Calculated properties

Task: estimate the r²SCAN+rVV10 result for Bi2BrIO2 (space group P4mm, tetragonal).
Answer: unit cell volume 136.4 Å³ and number of formula units Z 1

Task: estimate the DFT (r2SCAN) result for Al2CuLu (space group Cmcm, orthorhombic).
Answer: unit cell volume (Z = 4) 274.4 Å³

Task: estimate the RPBE result for AlIn3P4 (space group P3m1, trigonal).
Answer: unit cell volume 207.0 Å³ and number of formula units Z 1

Task: estimate the r²SCAN+rVV10 result for GaInO3 (space group R-3, rhombohedral).
Answer: unit cell volume (hexagonal axes, Z = 6) 331.3 Å³

Q: What does DFT (r2SCAN) give for Al2SiO2N2 (space group Cmc21)?
A: The unit cell volume (28 atoms) is 332.4 Å³ and the volume per atom is 11.87 Å³.

Task: estimate the MACE-MPA-0 (machine-learned potential) result for Co4NiRu5 (space group P4/m, tetragonal).
Answer: unit cell volume (Z = 1) 124.2 Å³

Task: estimate the SevenNet-l3i5 (machine-learned potential) result for C2CrMo (space group Pmm2, orthorhombic).
Answer: unit cell volume (4 atoms) 37.92 Å³

Q: What does DFT (LDA) give for Ba3SrN4Cl2 (space group P1)?
A: The unit cell volume (10 atoms) is 210.8 Å³.

Q: What does r²SCAN+rVV10 give for Cl3LiZn (space group Cmc2_1, orthorhombic)?
A: The unit cell volume (Z = 4) is 425.6 Å³.

Task: estimate the MACE-MPA-0 (machine-learned potential) result for AlMgNi2 (space group P6_3/mmc, hexagonal).
Answer: unit cell volume (Z = 2) 112.9 Å³ and volume per atom 14.12 Å³

Task: estimate the r²SCAN+D3(BJ)-ATM result for LiInI4O12 (space group P-1).
Answer: unit cell volume 269.8 Å³, number of atoms in the cell 18 and volume per atom 14.99 Å³

Q: What does r²SCAN+rVV10 give for C20H18N4O12S2 (space group P-1, triclinic)?
A: The unit cell volume is 537.6 Å³ and the number of formula units Z is 1.

Q: What does r²SCAN+rVV10 give for AgTe3 (space group I4/mmm, tetragonal)?
A: The unit cell volume (Z = 2) is 226.1 Å³.

Task: estimate the revTPSS result for CaMgSi (space group Pnma).
Answer: unit cell volume (12 atoms) 272.2 Å³ and volume per atom 22.68 Å³

Task: estimate the DFT (r2SCAN) result for GeHf3SiTa (space group Aem2, orthorhombic).
Answer: unit cell volume 434.2 Å³ and number of formula units Z 4

Q: What does DFT (PBEsol) give for indium monosulfide (InS) (space group P6_3/mmc, hexagonal)?
A: The unit cell volume is 86.97 Å³ and the number of atoms in the cell is 4.

Q: What does r²SCAN+rVV10 give for BaCaO6Ti2 (space group I4mm, tetragonal)?
A: The unit cell volume is 245.2 Å³ and the number of atoms in the cell is 20.

Q: What does r²SCAN+D3(BJ) give for C12H10S2 (space group P2_1/c, monoclinic)?
A: The unit cell volume (48 atoms) is 528.3 Å³.

Task: estimate the DFT (PBEsol) result for TbCu2Tl (space group Fm-3m).
Answer: unit cell volume (16 atoms) 285.0 Å³

Q: What does EAM (force field) give for AgAl (space group P4/nmm, tetragonal)?
A: The unit cell volume is 66.77 Å³, the number of atoms in the cell is 4 and the volume per atom is 16.69 Å³.

Q: What does DFT (LDA) give for HgMg3Se4 (space group P-43m, cubic)?
A: The unit cell volume (8 atoms) is 207.1 Å³.

Task: estimate the r²SCAN+rVV10 result for LaSnO (space group P4/nmm).
Answer: unit cell volume 138.7 Å³, number of formula units Z 2 and volume per atom 23.11 Å³

Q: What does DFT (r2SCAN) give for CuFeRhS4 (space group P4_122, tetragonal)?
A: The unit cell volume (28 atoms) is 458.1 Å³ and the volume per atom is 16.36 Å³.

Q: What does DFT (r2SCAN) give for Al3InN6Sc2 (space group C2/m, monoclinic)?
A: The unit cell volume (24 atoms) is 247.0 Å³ and the volume per atom is 10.29 Å³.

Q: What does PET-OMAD-S (machine-learned potential) give for Ge2Se5Sn4Te (space group P3m1, trigonal)?
A: The unit cell volume (12 atoms) is 305.7 Å³.

Task: estimate the DFT (r2SCAN) result for Ge2MnRe (space group P2_1/m, monoclinic).
Answer: unit cell volume 246.9 Å³, number of formula units Z 4 and volume per atom 15.43 Å³

Task: estimate the MACE-MPA-0+D3(BJ) (machine-learned potential) result for trigonal Te (space group P3121) (remark: doubtful: it relaxed to a cell whose proportions differ from the given one's by over 8%).
Answer: unit cell volume (3 atoms) 92.45 Å³

Q: What does DFT (PBEsol) give for AlAsInSb (space group R3m, rhombohedral)?
A: The unit cell volume (hexagonal axes) is 344.1 Å³ and the number of formula units Z is 3.

Q: What does DFT (LDA) give for GaCu (space group P3m1)?
A: The unit cell volume (4 atoms) is 53.56 Å³.

Q: What does PBEsol+U give for Be3Mg3NiO8 (space group C2/m, monoclinic)?
A: The unit cell volume (Z = 2) is 243.9 Å³ and the volume per atom is 8.130 Å³.

Q: What does DFT (r2SCAN) give for AsFeZr (space group P-62m, hexagonal)?
A: The unit cell volume is 142.5 Å³ and the number of atoms in the cell is 9.

Q: What does MACE-MPA-0 (machine-learned potential) give for Ag4SSe3Te4Y4 (space group Pm, monoclinic)?
A: The unit cell volume is 438.2 Å³, the number of formula units Z is 1 and the volume per atom is 27.39 Å³.